DFT results

When LaAgOS (lanthanum silver oxysulfide) (P4/nmm) is calculated with AM05, the unit-cell volume is 145.9 Å³ and the number of atoms in the cell is 8.
We ran PBEsol on MoBO4 (I-4) and found that its unit-cell volume is 172.4 Å³, its number of atoms in the cell is 12 and its volume per atom is 14.37 Å³.